First-principles data

According to r²SCAN, Sr2CuSi3 (Fmmm) has a V_zz at the Cu nucleus of 6.16 ×10²¹ V/m², a Cu-site field-gradient asymmetry parameter of 0.02, a magnitude of the Cu quadrupole coupling constant of 32.8 MHz and a highest NQR transition frequency for Cu of 16.4 MHz.
At the r²SCAN level, hexagonal tungstia (P6/mmm) shows a V_zz at the W nucleus of -9.04 ×10²¹ V/m² and a W-site field-gradient asymmetry parameter of 0.97.
According to r2SCAN+rVV10, C2H16N2Na4O16P4Zn (P-1) has a V_zz at the N nucleus of 3.58 ×10²¹ V/m², a N-site field-gradient asymmetry parameter of 0.29, a magnitude of the N quadrupole coupling constant of 1.77 MHz and a highest NQR transition frequency for N of 1.46 MHz.
According to r²SCAN, Ba2Eu(AsO4)2 (R-3m) has a V_zz at the Ba nucleus of -11.2 ×10²¹ V/m², a Ba-site field-gradient asymmetry parameter of 0.00, a magnitude of the Ba quadrupole coupling constant of 63.8 MHz, a highest NQR transition frequency for Ba of 31.9 MHz, a V_zz at the Eu nucleus of -21.1 ×10²¹ V/m² and a Eu-site field-gradient asymmetry parameter of 0.00.
According to r²SCAN, MgCuP (Pnma) has a V_zz at the Mg nucleus of -0.51 ×10²¹ V/m², a Mg-site field-gradient asymmetry parameter of 0.50, a magnitude of the Mg quadrupole coupling constant of 2.44 MHz, a highest NQR transition frequency for Mg of 0.702 MHz, a V_zz at the Cu nucleus of 0.63 ×10²¹ V/m² and a Cu-site field-gradient asymmetry parameter of 0.25.
According to r²SCAN, AgZn2Al (R-3m) has a V_zz at the Ag nucleus of 2.03 ×10²¹ V/m², an Ag-site field-gradient asymmetry parameter of 0.00, a V_zz at the Zn nucleus of -3.22 ×10²¹ V/m², a Zn-site field-gradient asymmetry parameter of 0.00, a magnitude of the Zn quadrupole coupling constant of 9.49 MHz and a highest NQR transition frequency for Zn of 2.85 MHz.
At the r2SCAN+rVV10 level, La2RhAgBi4 (P-4m2) shows a V_zz at the Ag nucleus of 2.49 ×10²¹ V/m² and an Ag-site field-gradient asymmetry parameter of 0.00.
According to r²SCAN, FePd3Pt2 (P21/m) has a V_zz at the Fe nucleus of 2.15 ×10²¹ V/m² and a Fe-site field-gradient asymmetry parameter of 0.24.
According to r²SCAN, MnNi4Ir (Cmmm) has a V_zz at the Mn nucleus of 1.19 ×10²¹ V/m², a magnitude of the Mn quadrupole coupling constant of 9.48 MHz and a highest NQR transition frequency for Mn of 2.83 MHz.
According to r²SCAN, SrNi2P2 (I4/mmm) has a V_zz at the Sr nucleus of -1.11 ×10²¹ V/m², a Sr-site field-gradient asymmetry parameter of 0.00, a magnitude of the Sr quadrupole coupling constant of 8.21 MHz, a highest NQR transition frequency for Sr of 1.37 MHz, a V_zz at the Ni nucleus of 1.46 ×10²¹ V/m² and a Ni-site field-gradient asymmetry parameter of 0.00.
At the r²SCAN level, Ag6GeO4(SeO4) (I41/amd) shows a V_zz at the Ge nucleus of 0.04 ×10²¹ V/m², a V_zz at the Se nucleus of 0.87 ×10²¹ V/m² and a Se-site field-gradient asymmetry parameter of 0.00.
According to r2SCAN+U, Rb2Cu(CO3)2 (C2/m) has a V_zz at the Rb nucleus of 2.74 ×10²¹ V/m², a Rb-site field-gradient asymmetry parameter of 0.61, a magnitude of the Rb quadrupole coupling constant of 8.84 MHz, a highest NQR transition frequency for Rb of 4.68 MHz, a V_zz at the Cu nucleus of -7.39 ×10²¹ V/m² and a Cu-site field-gradient asymmetry parameter of 0.03.
At the r²SCAN level, PbFCl-type lanthanum sulfofluoride shows a V_zz at the La nucleus of 1.42 ×10²¹ V/m², a La-site field-gradient asymmetry parameter of 0.00, a magnitude of the La quadrupole coupling constant of 7.06 MHz, a highest NQR transition frequency for La of 1.51 MHz, a V_zz at the S nucleus of -2.38 ×10²¹ V/m² and a S-site field-gradient asymmetry parameter of 0.00.
At the r²SCAN level, Y2Ga2Sn (Cmmm) shows a V_zz at the Sn nucleus of 10.2 ×10²¹ V/m² and a Sn-site field-gradient asymmetry parameter of 0.63.
According to r2SCAN+U, BaGdCo2O5 (P4/mmm) has a V_zz at the Ba nucleus of 9.61 ×10²¹ V/m², a Ba-site field-gradient asymmetry parameter of 0.01, a magnitude of the Ba quadrupole coupling constant of 54.8 MHz, a highest NQR transition frequency for Ba of 27.4 MHz, a V_zz at the Gd nucleus of -5.06 ×10²¹ V/m² and a Gd-site field-gradient asymmetry parameter of 0.02.
At the r²SCAN level, ZnScCrS4 (Imma) shows a V_zz at the Zn nucleus of -0.182 ×10²¹ V/m², a Zn-site field-gradient asymmetry parameter of 0.41, a magnitude of the Zn quadrupole coupling constant of 0.536 MHz, a highest NQR transition frequency for Zn of 0.156 MHz, a V_zz at the Sc nucleus of -0.84 ×10²¹ V/m² and a Sc-site field-gradient asymmetry parameter of 0.97.